According to r2SCAN+rVV10, the strontium silver bismuth antimonide Sr2Ag2BiSb (space group #187) has a B/G ratio of 1.57, a longitudinal wave speed c_L of 3.52 km s⁻¹, a transverse speed of sound of 2.06 km s⁻¹, an average elastic wave velocity v_m of 2.29 km s⁻¹, a Θ_D of 222 K and a κ_L,min of 0.45 W m-1 K-1.

At the r²SCAN level, Ba2GeO4 (space group #33) shows a B/G ratio of 2.14, a longitudinal wave speed c_L of 4.34 km s⁻¹, a transverse speed of sound of 2.33 km s⁻¹, an average elastic wave velocity v_m of 2.60 km s⁻¹, a Θ_D of 301 K and a κ_L,min of 0.76 W m-1 K-1.

According to r²SCAN, the calcium zinc silicide Ca3Zn2Si2 (space group #12) (remark: metallic, and in good metals electrons carry most of the heat) has a B/G ratio of 1.54, a longitudinal wave speed c_L of 5.30 km s⁻¹, a transverse speed of sound of 3.13 km s⁻¹, an average elastic wave velocity v_m of 3.46 km s⁻¹, a Θ_D of 363 K and a κ_L,min of 0.80 W m-1 K-1.

At the r²SCAN level, EuAuAl (space group Pnma) (remark: metallic, and in good metals electrons carry most of the heat) shows a B/G ratio of 2.55, a longitudinal wave speed c_L of 3.42 km s⁻¹, a transverse speed of sound of 1.74 km s⁻¹, an average elastic wave velocity v_m of 1.95 km s⁻¹, a Θ_D of 206 K and a κ_L,min of 0.48 W m-1 K-1.

According to r²SCAN, RhAsP (space group #4) has a B/G ratio of 1.57, a longitudinal wave speed c_L of 6.51 km s⁻¹, a transverse speed of sound of 3.82 km s⁻¹, an average elastic wave velocity v_m of 4.24 km s⁻¹, a Θ_D of 498 K and a κ_L,min of 1.2 W m-1 K-1.

According to r²SCAN, the Hf-Mn-Ir compound HfMnIr2 (space group #123) (remark: metallic, and in good metals electrons carry most of the heat) has a B/G ratio of 2.17, a longitudinal wave speed c_L of 4.65 km s⁻¹, a transverse speed of sound of 2.48 km s⁻¹, an average elastic wave velocity v_m of 2.78 km s⁻¹, a Θ_D of 331 K and a κ_L,min of 0.86 W m-1 K-1.

At the r2SCAN+U level, Ba5Mo2O10 (space group Cc) shows a B/G ratio of 2.58, a longitudinal wave speed c_L of 4.40 km s⁻¹, a transverse speed of sound of 2.23 km s⁻¹, an average elastic wave velocity v_m of 2.49 km s⁻¹, a Θ_D of 290 K and a κ_L,min of 0.75 W m-1 K-1.

According to r²SCAN, the rhodium iron silicide Rh2FeSi (space group #139) (remark: metallic, and in good metals electrons carry most of the heat) has a B/G ratio of 3.09, a longitudinal wave speed c_L of 6.06 km s⁻¹, a transverse speed of sound of 2.88 km s⁻¹, an average elastic wave velocity v_m of 3.24 km s⁻¹, a Θ_D of 412 K and a κ_L,min of 1.2 W m-1 K-1.